First-principles data

- Al2Zn4Ti3 in C2/m, monoclinic: r²SCAN (remark: metallic, and in good metals electrons carry most of the heat) K/μ 1.35, P-wave velocity V_P 6.51 km/s, shear-wave speed c_s 3.97 km/s, average acoustic velocity 4.39 km/s, Debye temperature T_D 527 K, κ_min 1.3 W m-1 K-1
- Be2(BO3)(OH) in Pbca: r²SCAN K/μ 1.20, P-wave velocity V_P 8.41 km/s, shear-wave speed c_s 5.28 km/s, average acoustic velocity 5.82 km/s, Debye temperature T_D 859 K, κ_min 2.6 W m-1 K-1
- OsSe2 in Pa-3: r²SCAN K/μ 1.45, P-wave velocity V_P 5.51 km/s, shear-wave speed c_s 3.30 km/s, average acoustic velocity 3.66 km/s, Debye temperature T_D 417 K, κ_min 0.99 W m-1 K-1
- RhNi3V in Cm, monoclinic: r²SCAN (remark: metallic, and in good metals electrons carry most of the heat) K/μ 2.43, P-wave velocity V_P 6.19 km/s, shear-wave speed c_s 3.19 km/s, average acoustic velocity 3.57 km/s, Debye temperature T_D 470 K, κ_min 1.4 W m-1 K-1
- Ir2Ru3Nb3 in Pmmm, orthorhombic: r²SCAN (remark: metallic, and in good metals electrons carry most of the heat) K/μ 2.58, P-wave velocity V_P 5.65 km/s, shear-wave speed c_s 2.86 km/s, average acoustic velocity 3.20 km/s, Debye temperature T_D 384 K, κ_min 1.0 W m-1 K-1
- CuPt5Rh4 in P4/mmm, tetragonal: r²SCAN (remark: metallic, and in good metals electrons carry most of the heat) K/μ 2.32, P-wave velocity V_P 4.81 km/s, shear-wave speed c_s 2.52 km/s, average acoustic velocity 2.82 km/s, Debye temperature T_D 345 K, κ_min 0.93 W m-1 K-1
- TlCuZrSe2S in Cmcm: r²SCAN K/μ 1.60, P-wave velocity V_P 3.51 km/s, shear-wave speed c_s 2.05 km/s, average acoustic velocity 2.28 km/s, Debye temperature T_D 238 K, κ_min 0.52 W m-1 K-1
- BaP in P-62m, hexagonal: r2SCAN+rVV10 K/μ 2.17, P-wave velocity V_P 3.96 km/s, shear-wave speed c_s 2.11 km/s, average acoustic velocity 2.36 km/s, Debye temperature T_D 219 K, κ_min 0.44 W m-1 K-1
- MgPt5Sb in P4/mmm: r²SCAN (remark: metallic, and in good metals electrons carry most of the heat) K/μ 2.56, P-wave velocity V_P 4.28 km/s, shear-wave speed c_s 2.17 km/s, average acoustic velocity 2.43 km/s, Debye temperature T_D 282 K, κ_min 0.73 W m-1 K-1
- Rb2SiS3 in C2/m, monoclinic: r2SCAN+rVV10 K/μ 2.27, P-wave velocity V_P 3.45 km/s, shear-wave speed c_s 1.82 km/s, average acoustic velocity 2.03 km/s, Debye temperature T_D 197 K, κ_min 0.42 W m-1 K-1
- Ca2MoN3 in P-1: r²SCAN K/μ 2.32, P-wave velocity V_P 6.21 km/s, shear-wave speed c_s 3.25 km/s, average acoustic velocity 3.64 km/s, Debye temperature T_D 438 K, κ_min 1.2 W m-1 K-1
- NiCaF4 in C2/c, monoclinic: r2SCAN+U K/μ 2.13, P-wave velocity V_P 5.99 km/s, shear-wave speed c_s 3.22 km/s, average acoustic velocity 3.60 km/s, Debye temperature T_D 462 K, κ_min 1.3 W m-1 K-1
- Zn2Rh3Zr2 in C2/m, monoclinic: r²SCAN (remark: metallic, and in good metals electrons carry most of the heat) K/μ 2.55, P-wave velocity V_P 5.00 km/s, shear-wave speed c_s 2.54 km/s, average acoustic velocity 2.84 km/s, Debye temperature T_D 334 K, κ_min 0.87 W m-1 K-1
- Ba4N2HCl in R-3m, rhombohedral: r2SCAN+rVV10 K/μ 1.94, P-wave velocity V_P 3.71 km/s, shear-wave speed c_s 2.05 km/s, average acoustic velocity 2.28 km/s, Debye temperature T_D 231 K, κ_min 0.50 W m-1 K-1
- In3PtIrY3 in P-6, hexagonal: r²SCAN (remark: metallic, and in good metals electrons carry most of the heat) K/μ 2.32, P-wave velocity V_P 3.96 km/s, shear-wave speed c_s 2.07 km/s, average acoustic velocity 2.32 km/s, Debye temperature T_D 242 K, κ_min 0.56 W m-1 K-1
- TiMg4Sc5 in P4/mmm, tetragonal: r²SCAN (remark: metallic, and in good metals electrons carry most of the heat) K/μ 1.70, P-wave velocity V_P 6.01 km/s, shear-wave speed c_s 3.45 km/s, average acoustic velocity 3.83 km/s, Debye temperature T_D 402 K, κ_min 0.89 W m-1 K-1
- double perovskite TmSr2SbO6: r²SCAN K/μ 1.81, P-wave velocity V_P 6.23 km/s, shear-wave speed c_s 3.52 km/s, average acoustic velocity 3.91 km/s, Debye temperature T_D 486 K, κ_min 1.3 W m-1 K-1
- C6H10N2Na2O10S2Zn in P2_1/c, monoclinic: r2SCAN+rVV10 K/μ 2.01, P-wave velocity V_P 4.68 km/s, shear-wave speed c_s 2.56 km/s, average acoustic velocity 2.85 km/s, Debye temperature T_D 393 K, κ_min 1.2 W m-1 K-1
- Sm4N2S3 in C2/m, monoclinic: r²SCAN K/μ 1.86, P-wave velocity V_P 4.82 km/s, shear-wave speed c_s 2.70 km/s, average acoustic velocity 3.00 km/s, Debye temperature T_D 315 K, κ_min 0.71 W m-1 K-1
- CuFeZrHf in F-43m, cubic: r²SCAN (remark: metallic, and in good metals electrons carry most of the heat) K/μ 2.81, P-wave velocity V_P 4.48 km/s, shear-wave speed c_s 2.20 km/s, average acoustic velocity 2.47 km/s, Debye temperature T_D 289 K, κ_min 0.76 W m-1 K-1
- B2 TlSm: r²SCAN (remark: metallic, and in good metals electrons carry most of the heat) K/μ 3.16, P-wave velocity V_P 2.86 km/s, shear-wave speed c_s 1.35 km/s, average acoustic velocity 1.52 km/s, Debye temperature T_D 148 K, κ_min 0.33 W m-1 K-1
- Sc16O15 in R-3m: r²SCAN (remark: metallic, and in good metals electrons carry most of the heat) K/μ 1.83, P-wave velocity V_P 8.33 km/s, shear-wave speed c_s 4.68 km/s, average acoustic velocity 5.21 km/s, Debye temperature T_D 690 K, κ_min 1.9 W m-1 K-1
- AgSr4 in Fdd2, orthorhombic: r²SCAN (remark: metallic, and in good metals electrons carry most of the heat) K/μ 2.34, P-wave velocity V_P 2.75 km/s, shear-wave speed c_s 1.43 km/s, average acoustic velocity 1.60 km/s, Debye temperature T_D 130 K, κ_min 0.23 W m-1 K-1
- GaHg2CuSe4 in I-42m, tetragonal: r2SCAN+rVV10 K/μ 3.24, P-wave velocity V_P 3.49 km/s, shear-wave speed c_s 1.63 km/s, average acoustic velocity 1.83 km/s, Debye temperature T_D 187 K, κ_min 0.44 W m-1 K-1
- ordered In0.5Al0.5WO4 in P-3m1, trigonal: r2SCAN+U K/μ 1.61, P-wave velocity V_P 3.92 km/s, shear-wave speed c_s 2.29 km/s, average acoustic velocity 2.54 km/s, Debye temperature T_D 298 K, κ_min 0.73 W m-1 K-1
- ordered RuSe0.5S1.5 in P2_1, monoclinic: r²SCAN K/μ 1.42, P-wave velocity V_P 7.07 km/s, shear-wave speed c_s 4.27 km/s, average acoustic velocity 4.72 km/s, Debye temperature T_D 562 K, κ_min 1.4 W m-1 K-1
- Ca4LiB3N6 in Im-3m, cubic: r²SCAN K/μ 1.74, P-wave velocity V_P 7.81 km/s, shear-wave speed c_s 4.45 km/s, average acoustic velocity 4.95 km/s, Debye temperature T_D 632 K, κ_min 1.7 W m-1 K-1
- Pt2Rh2Co3 in C2/m, monoclinic: r²SCAN (remark: metallic, and in good metals electrons carry most of the heat) K/μ 2.60, P-wave velocity V_P 4.93 km/s, shear-wave speed c_s 2.49 km/s, average acoustic velocity 2.79 km/s, Debye temperature T_D 351 K, κ_min 0.99 W m-1 K-1
- L21 GaTiCo2: r²SCAN (remark: metallic, and in good metals electrons carry most of the heat) K/μ 1.60, P-wave velocity V_P 6.38 km/s, shear-wave speed c_s 3.73 km/s, average acoustic velocity 4.13 km/s, Debye temperature T_D 533 K, κ_min 1.4 W m-1 K-1
- Co7Ni3 in Amm2: r²SCAN (remark: metallic, and in good metals electrons carry most of the heat) K/μ 2.09, P-wave velocity V_P 6.23 km/s, shear-wave speed c_s 3.37 km/s, average acoustic velocity 3.76 km/s, Debye temperature T_D 508 K, κ_min 1.5 W m-1 K-1
- ScCuLa2S5 in Pnma, orthorhombic: r²SCAN K/μ 2.06, P-wave velocity V_P 5.37 km/s, shear-wave speed c_s 2.91 km/s, average acoustic velocity 3.25 km/s, Debye temperature T_D 349 K, κ_min 0.81 W m-1 K-1
- PtRhSc2 in P4/mmm, tetragonal: r²SCAN (remark: metallic, and in good metals electrons carry most of the heat) K/μ 3.53, P-wave velocity V_P 4.70 km/s, shear-wave speed c_s 2.13 km/s, average acoustic velocity 2.40 km/s, Debye temperature T_D 278 K, κ_min 0.75 W m-1 K-1